First-principles data

## monoclinic CuVO2 in C2/m
r2SCAN+U results
remark: the magnetic order is undecided
total magnetic moment per atom: 0.00 μ_B/atom

## stannite CuZn2InS4 in I-42m
r²SCAN results
total magnetic moment per atom: 0.00 μ_B/atom

## tetragonal CaYIrAg in P4mm
r²SCAN results
total magnetic moment per atom: 0.04 μ_B/atom

## C15 HfZn2 in Fd-3m
HSEsol results
total magnetic moment per atom: 0.35 μ_B/atom

## tetragonal PtVO4 in I4_1md
r²SCAN results
total magnetic moment per atom: 0.00 μ_B/atom

## orthorhombic FePdAu in Cmcm
r²SCAN results
total magnetic moment per atom: 1.16 μ_B/atom

## rhombohedral titanous fluoride in R-3c
vdW-DF3-opt2 results
total magnetic moment per atom: 0.25 μ_B/atom

## orthorhombic Cs2Co3S4 in Ibam
r²SCAN results
total magnetic moment per atom: 0.00 μ_B/atom